compound; symmetry; case; functional; remark; result
YSc2Ni2; P4/mbm; -; r²SCAN; -; "ωp 2.54 eV; root-mean-square Fermi velocity 2.22 ×10⁵ m/s; λ × ρ0 19.0 ×10⁻¹⁶ Ω m²; minimum plasma energy ħω_p 2.09 eV; ωp,max 3.25 eV; product of bulk resistivity and mean free path (ρ0λ) along the optimal axis 12.8 ×10⁻¹⁶ Ω m²"
intermetallic MnIrZn2; #139; -; PBEsol; -; "λep (minority spin) 0.73; spin-resolved λtr for the minority channel 0.75"
Ba2BiSbO6; #148; (11-20) face, outermost layer half a plane of O, subsurface O, from the bulk band edges; HSE06; -; CBM depth below vacuum 2.64 eV
calcium orthotellurate; #14; -; r2SCAN+U, scaled to measurement; -; r2SCAN+U-derived photon energy of Mn(II) emission 2.18 eV
CuV2O6; P-1; +0.5% uniaxial strain along [001]; HSE06; -; min. optical phonon freq. at Γ (imag. as negative) 95.13 cm⁻¹
lead copper molybdenum oxide PbCu2MoO6; #61; -; r2SCAN+U; -; "crystallographic density Dx 6.26 g/cm^3; ΔE vs. competing phases 104 meV/atom"
Cu3NbTeSe3; #160; -; r²SCAN; without LO-TO splitting; ω_max(Γ) 313 cm⁻¹
intermetallic HfRuIrAl; #216; T/K = 300; r²SCAN; -; "percentage ratio of third-order to harmonic forces under classical thermal sampling 10; 4ph percentage of the scattering rate of heat-carrying modes 3; percentage contribution of tunneling to thermal conductivity 0.00"
ordered Cd0.5Zn0.5Se; #122; T/K = 300; r2SCAN+rVV10; -; "median mean free path (MFP) of heat-conducting phonons 140 nm; median group velocity of heat-carrying phonons 2.0 km/s; median relaxation time τ of the heat carriers 72 ps"
lithium thallium neptunium oxide LiTl2Np3O12; #166; -; r²SCAN; -; "energy above the convex hull 87 meV/atom; E_coh per atom 5.26 eV atom⁻¹; crystallographic density Dx 7.19 g/cm^3; SOC-corrected formation energy -2.348 eV atom⁻¹"
Ba3Al3N5; P-1; -; r²SCAN; -; "crystallographic density Dx 5.25 g/cm^3; ΔE vs. competing phases 42 meV/atom; E_coh per atom 4.89 eV atom⁻¹"
intermetallic AgGa3Al; #186; -; r²SCAN; -; "unscreened free-carrier plasma energy ħω_p 8.99 eV; minimum unscreened ħω_p over polarizations 8.85 eV; first (lowest) plasmon energy 13.71 eV; plasmonic quality factor −ε1/ε2 at 633 nm 2.1; fraction of incident sunlight absorbed by an opaque specimen 11 %; visible light transmission (VLT) through a 10 nm film 9 %"
potassium beryllium antimonide KBeSb; #187; -; HSE06; -; min. optical phonon freq. at Γ (imag. as negative) 91.43 cm⁻¹
Li4GaCr3O8; P2/m; -; r2SCAN+U; -; formation energy from the elements -2.37 eV atom⁻¹
YP5; P21/m; at 300 K; r²SCAN; -; "lattice component of thermal conductivity (κl) 9.2 W m⁻¹ K⁻¹; lattice contribution to thermal conductivity in the isotopically pure limit 9.2 W m⁻¹ K⁻¹; lattice thermal conductivity of a polycrystal with 100 nm grains 5.4 W m⁻¹ K⁻¹; thermal diffusivity of the lattice 5.4 mm²/s; volumetric heat capacity at constant volume 1.72 MJ/(m³ K); anharmonic phonon line width in % of frequency (heat-capacity-weighted average) 0.82"
barium magnesium silicide BaMgSi; #129; (100) face, outermost layer BaMgSi, subsurface BaMgSi; r²SCAN; -; "outward relaxation of surface Ba atoms relative to the slab center 0.06 Å; outward relaxation of surface Mg atoms relative to the slab center -0.11 Å; outward relaxation of surface Si atoms relative to the slab center -0.28 Å"
InHCl; #139; -; HSE06; without LO-TO splitting; ω_max(Γ) 4384 cm⁻¹
Mg2AuSn; P4/mmm; -; r²SCAN; -; "width of the hyperbolic region 0.00 eV; mean imaginary part of the interband dielectric function from 800 to 2500 nm 26"
SrLaTe2; R-3m; wavelength: 1064, thickness: 10; PBEsol; -; polarization contrast in reflectance at 1064 nm 16 points
intermetallic CaLiAl; #189; constrained to the CaMgAl lattice; rSCAN; doubtful; electronic DOS in a window of about ±0.2 eV centered on the Fermi energy 0.932 states/eV per atom
Cs2NaInF6; Fm-3m; -; r²SCAN; -; "2p-projected electron count per F site in the occupied bands 5.7; mean energy of the filled fluorine 2p states measured from the valence band edge -0.65 eV"
BeCdGe2P4; #82; Al_{Ge} defect, Wyckoff position 2b at (0, 0, 0.5), most favourable chemical potential limit for the defect; r2SCAN with HSE06 band edges; -; "formation energy at the VBM for charge state 0 0.85 eV; formation energy at the VBM for charge state -1 0.88 eV"
melt-quenched amorphous Hf0.75Mg0.25O1.75; -; -; r2SCAN+rVV10; a learned potential made the glass; "dens. 8.394 g/cm^3; tensile modulus 144.510 GPa; average number of nearest neighbors per cation 6.056; mean bond distance 2.091 Å; formation energy per atom (E_form) -3.582 eV atom⁻¹"
HgB2C8N8; P-3m1; -; r2SCAN+rVV10; -; "conduction-band density-of-states effective mass 1.4 mₑ; effective density of states in the conduction band at 300 K 4.1e+19 cm⁻³; splitting between the lowest and second-lowest conduction bands 0.82 eV; effective mass of a hole (m*h) 9.6 mₑ; m*_DOS,h 18 mₑ; hole effective density of states (Nv) at 300 K 2e+21 cm⁻³"